First-principles data

Within r2SCAN+rVV10, orthorhombic NH₄CuPO₄·H₂O (Pmn2₁, no. 31) is found to have a hole mass within layers of 1.4 m_e, a hole density of states mass of 2.9 m_e, an effective density of valence states at 300 K of 1.2e+20 per cm³, a distance to the next valence band of its spin of 0.59 eV and a distance to the valence top of the other spin of 0.57 eV.
Within r2SCAN+rVV10, Cu2PuBr8 (C2/m) is found to have a hole mass within layers of 4.1 m_e, a hole density of states mass of 3.8 m_e, an effective density of valence states at 300 K of 1.9e+20 per cm³, a distance to the next valence band of its spin of 0.07 eV and a distance to the valence top of the other spin of 0.10 eV.